Calculated properties

TaBe2Si2 in I4/mmm was studied in DFT (r2SCAN), where its ρ_calc equals 6.65 g/cc, its decomposition energy (negative if stable) equals 522 meV atom⁻¹, its atomization energy per atom equals 4.75 eV per atom and its DOS at the Fermi level equals 0.45 per eV per atom.

rhombohedral Li4CoO2F3 in R-3m, no. 166 (nonmagnetic calculation) was studied in r²SCAN+rVV10, where its ρ_calc equals 3.71 g/cc and its atomization energy per atom equals 4.61 eV per atom.

Within DFT (PBE), tetragonal NpRh4As3 in P4/mmm, no. 123 is found to have a ρ_calc of 10.52 g/cc, a decomposition energy (negative if stable) of 17 meV atom⁻¹, an atomization energy per atom of 5.12 eV per atom and a DOS at the Fermi level of 0.86 per eV per atom.

CsLu2F7 in Cmmm was studied in DFT (r2SCAN), where its ρ_calc equals 6.07 g/cc, its decomposition energy (negative if stable) equals -2 meV atom⁻¹ and its atomization energy per atom equals 5.69 eV per atom.